DFT results

Formula & Symmetry & Theory & Remark & Total spin moment per formula unit [μB] \\
\hline
Pa-Rh-Pd compound PaRhPd2 & P4/mmm & PBEsol & - & 0.00 \\
rubidium cadmium bromide (RbCdBr3) & Pnma & PBE & - & 0.00 \\
Mn-Rh compound Mn3Rh & P-4m2 & r2SCAN & - & 0.00 \\
thallium lead iodide (TlPbI3) & Cmcm & r2SCAN+rVV10 & - & 0.00 \\
Ca2La2MgTi3O12 & P-1 & r2SCAN+rVV10 & - & 0.00 \\
LaThS3 & R3c & r2SCAN+rVV10 & - & 0.77 \\
Cs2Au6Br (cesium gold bromide) & P-3 & optB86b-vdW & - & 0.00 \\
pyrite-type manganese ditelluride & - & PBE & in its own antiferromagnetic order & 0.00 \\
Ta2Sn2C (tantalum tin carbide) & P-3m1 & r2SCAN & - & 0.00 \\
SrAu2Sb2 (strontium gold antimonide) & P21/m & r2SCAN+rVV10 & - & 0.00 \\
RhTi2Te4 & P-3m1 & r2SCAN+D4 & - & 0.57 \\
K3Np(PO4)2 & P21/m & r2SCAN & - & 4.00 \\
CuZnGePN4 & I-4 & HSE06 & - & 0.00 \\
diplatinum silicide (Pt2Si) & I4/mmm & PBEsol & - & 0.00 \\
KLuMnWO6 & P21 & r2SCAN+U & - & 0.00 \\
Co-Ni-Pt compound CoNi3Pt2 & P3m1 & PBEsol+SOC & another spin order may be lower & 4.15 \\